LaCoSiP (P4/nmm) | PBEsol+DMFT | largest long-lived d-shell local moment in the paramagnetic state 0.251 Bohr magnetons | maximum short-time (τ = 0) d-shell moment 1.382 Bohr magnetons | quasi-particle mass in units of the bare band mass 1.328
Y2Mo2O7 (Fd-3m), +1% biaxial strain in the (001) plane | PBEsol+DMFT | largest long-lived d-shell local moment in the paramagnetic state 1.683 Bohr magnetons | maximum short-time (τ = 0) d-shell moment 2.153 Bohr magnetons | quasi-particle mass in units of the bare band mass 4.305
CoGaGe (P4/nmm), (001) surface, 10.9 Å film | PBEsol+DMFT | largest long-lived d-shell local moment in the paramagnetic state 0.353 Bohr magnetons | maximum short-time (τ = 0) d-shell moment 1.394 Bohr magnetons | quasi-particle mass in units of the bare band mass 1.571
MoWCo6 (No. 65) | PBEsol+DMFT | largest long-lived d-shell local moment in the paramagnetic state 0.474 Bohr magnetons | maximum short-time (τ = 0) d-shell moment 1.756 Bohr magnetons | quasi-particle mass in units of the bare band mass 1.605
YFe2GeP (No. 107) | PBEsol+DMFT | largest long-lived d-shell local moment in the paramagnetic state 0.242 Bohr magnetons | maximum short-time (τ = 0) d-shell moment 1.697 Bohr magnetons | quasi-particle mass in units of the bare band mass 1.333
HfMoTa2O8 (No. 10), 1/1 SL | PBEsol+DMFT | largest long-lived d-shell local moment in the paramagnetic state 0.201 Bohr magnetons | maximum short-time (τ = 0) d-shell moment 1.599 Bohr magnetons
HfWMn4 (F-43m), +1.5% uniaxial strain along [111] | PBEsol+DMFT | largest long-lived d-shell local moment in the paramagnetic state 0.707 Bohr magnetons | maximum short-time (τ = 0) d-shell moment 2.136 Bohr magnetons | quasi-particle mass in units of the bare band mass 1.642
Ba2Mn2Rh2As3P (No. 5), under 1.5 GPa pressure | PBEsol+DMFT | largest long-lived d-shell local moment in the paramagnetic state 1.236 Bohr magnetons | maximum short-time (τ = 0) d-shell moment 2.364 Bohr magnetons | quasi-particle mass in units of the bare band mass 2.074